We ran DFT-PBEsol on zinc-blende BP (F-43m) and found that its unit cell volume (Z = 4) is 92.39 Å³. We ran HISS on the silver copper gold phosphide Ag4CuAu3P4 (I-42m) and found that its unit cell volume is 419.0 Å³ and its number of atoms in the cell is 24. When intermetallic Cu3Zn2Al (Cmmm) is calculated with DFT-PBEsol, the unit cell volume is 149.6 Å³ and the number of atoms in the cell is 12. We ran PET-MAD-S 1.6 (machine-learned potential) on the potassium sodium fluoride KNaF2 (P4/mmm) and found that its unit cell volume is 64.71 Å³ and its number of formula units Z is 1. When intermetallic Cu3Cd (Pm-3m) is calculated with DFT-r2SCAN, the unit cell volume (4 atoms) is 54.21 Å³. When Na2PdTeSe (Cmc21) is calculated with DFT-r2SCAN, the unit cell volume is 496.6 Å³ and the number of formula units Z is 4. When filled skutterudite LaRu4Sb12 is calculated with r2SCANh, the unit cell volume is 804.4 Å³, the number of formula units Z is 2 and the volume per atom is 23.66 Å³. We ran DFT (LDA) on Ge2Ga2S5 (P-3m1) and found that its unit cell volume is 163.8 Å³ and its number of formula units Z is 1.